First-principles data

Crystal & Space group & Case & Functional & Result \\
\hline
CrV$_4$(10-11) slab & #166 & 6.9-Å-thick slab & r2SCAN+rVV10 & E$_{surf}$ 3.36 J m⁻² \\
RaZrAs$_2$O$_8$ & #12 & - & r²SCAN & distance to the convex hull 0.0 meV atom⁻¹; cohesive energy 5.35 eV/atom; ρ 4.95 g/cc; SOC-corrected formation energy -2.379 eV/atom \\
AlGaNP(11-20) slab & #156 & 7.0-Å-thick slab & r²SCAN & surface ionization potential (IP) 5.56 eV \\
AuNa$_2$K$_3$O$_2$Te & #115 & under biaxial strain of +2% in the (001) plane & HLE17 & m$_h$* (harmonic average over directions) 1.617 m_e \\
CaC$_2$O$_4$·3H$_2$O & #2 & - & r2SCAN+rVV10 and r2SCAN & electron Fröhlich parameter α$_e$ 9.99; hole–LO-phonon Fröhlich coupling α$_h$ 14.7; average longitudinal optical (LO) phonon energy 64 meV \\
FeY$_2$Ge$_2$ & #12 & - & HSE06 & computed electronic band gap 0.00 eV \\
ScAcF$_6$ & #148 & fluorine vacancy defect (v$_{\mathrm{F}}$), optimal growth conditions for forming the defect & r2SCAN with HSE06 band edges & E$_{form}$ at the VBM (q = +1) -6.24 eV; E$_{form}$ at the VBM (q = 0) 1.03 eV; E$_{form}$ at the VBM (q = -1) 9.27 eV \\
NpO$_2$Br$_2$ & #139 & - & r2SCAN+rVV10 & Bader partial charge averaged over Np sites 2.66 e; Bader partial charge averaged over O sites -0.97 e; Bader partial charge averaged over Br sites -0.36 e \\